Calculated properties

chalcopyrite AgGaSe2 [I-42d], (101) surface, ending in Se over Ga, from the bulk band edges
functional: r2SCAN+rVV10
surface electron affinity: 4.9 eV